## Na2Mn2AsSb (P4mm, No. 99)
PBEsol results
unit-cell volume: 125.5 Å³
number of formula units Z: 1
volume per atom: 20.91 Å³